r2SCAN gives Nb₇As₄ in C2/m a ΔE_hull of 8 meV per atom, a cohesive energy (E_coh) of 5.80 eV per atom, a N(E_F) of 0.54 per eV per atom, a Sommerfeld parameter γ from the bare DOS at E_F of 14.0 mJ/(mol K²) and a mass per unit volume of 8.41 g/cc.

r2SCAN predicts that ScRhCu4 in F-43m has a ΔE_hull of 74 meV per atom, a cohesive energy (E_coh) of 4.46 eV per atom, a N(E_F) of 0.61 per eV per atom, a Sommerfeld parameter γ from the bare DOS at E_F of 8.64 mJ/(mol K²) and a mass per unit volume of 8.43 g/cc.

r2SCAN gives Ir₂NbTiCa in I4̄m2 a ΔE_hull of 0.0 meV per atom, a cohesive energy (E_coh) of 6.17 eV per atom, a N(E_F) of 0.57 per eV per atom, a Sommerfeld parameter γ from the bare DOS at E_F of 6.70 mJ/(mol K²), a mass per unit volume of 9.38 g/cc and a formation energy with SOC of -0.683 eV per atom.

r2SCAN gives Cu₂Pt₅Ni₂ in C2/m a ΔE_hull of 61 meV per atom, a cohesive energy (E_coh) of 5.15 eV per atom, a N(E_F) of 1.04 per eV per atom, a Sommerfeld parameter γ from the bare DOS at E_F of 22.05 mJ/(mol K²), a mass per unit volume of 16.52 g/cc and a formation energy with SOC of -0.085 eV per atom.